DFT results

Q: What does DFT-r2SCAN give for a configurationally random alloy of BaSn<sub>0.619</sub>Zr<sub>0.381</sub>O<sub>3</sub> [No. 221]?
A: The mean Zr–O NN distance is 2.09 Å and the mean Sn–O NN distance is 2.07 Å.

Task: estimate the DFT-r2SCAN result for a configurationally random alloy of Bi<sub>0.25</sub>Lu<sub>0.75</sub>VO<sub>4</sub> [No. 141].
Answer: mean Lu–O NN distance 2.33 Å and mean Bi–O NN distance 2.42 Å

Task: estimate the DFT-r2SCAN result for a configurationally random alloy of V<sub>0.5</sub>Nb<sub>1.5</sub>CAs [No. 194].
Answer: mean Nb–C NN distance 2.22 Å and mean V–C NN distance 2.12 Å

Task: estimate the r2SCAN+U result for a random alloy of NiW0.25Mo0.75O4 [P2/c].
Answer: mean W–O NN distance 1.94 Å and mean Mo–O NN distance 1.94 Å

Task: estimate the DFT-r2SCAN result for a configurationally random alloy of Mo<sub>0.062</sub>Ga<sub>0.938</sub>N [No. 186].
Answer: mean Ga–N NN distance 1.95 Å and mean Mo–N NN distance 2.10 Å

Task: estimate the r2SCAN+rVV10 result for a configurationally random alloy of Mo<sub>0.05</sub>Pt<sub>0.95</sub>Se<sub>2</sub> [No. 164].
Answer: mean Pt–Se NN distance 2.52 Å and mean Mo–Se NN distance 2.60 Å

Task: estimate the DFT-r2SCAN result for a configurationally random alloy of Ag<sub>2</sub>Zn<sub>0.25</sub>Fe<sub>0.75</sub>SiS<sub>4</sub> [No. 7].
Answer: mean Zn–S NN distance 2.34 Å and mean Fe–S NN distance 2.33 Å

Task: estimate the DFT-r2SCAN result for a configurationally random alloy of Sc<sub>2</sub>Ge<sub>0.7</sub>Si<sub>1.3</sub>O<sub>7</sub> [No. 12].
Answer: mean Ge–O NN distance 1.74 Å and mean Si–O NN distance 1.63 Å

Task: estimate the DFT-r2SCAN result for a configurationally random alloy of V<sub>0.062</sub>Ti<sub>0.938</sub>O<sub>2</sub> [No. 61].
Answer: mean Ti–O NN distance 1.96 Å and mean V–O NN distance 1.94 Å

Task: estimate the DFT-r2SCAN result for a configurationally random alloy of La<sub>0.25</sub>Y<sub>0.75</sub>B<sub>6</sub> [No. 221].
Answer: mean Y–B NN distance 3.01 Å and mean La–B NN distance 3.03 Å

Task: estimate the DFT-r2SCAN result for a configurationally random alloy of Ba<sub>2</sub>V<sub>1.5</sub>As<sub>0.5</sub>O<sub>7</sub> [No. 2].
Answer: mean V–O NN distance 1.72 Å and mean As–O NN distance 1.70 Å

Task: estimate the DFT-r2SCAN result for a configurationally random alloy of Ca<sub>0.25</sub>Y<sub>0.75</sub>B<sub>6</sub> [No. 221].
Answer: mean Y–B NN distance 3.01 Å and mean Ca–B NN distance 3.02 Å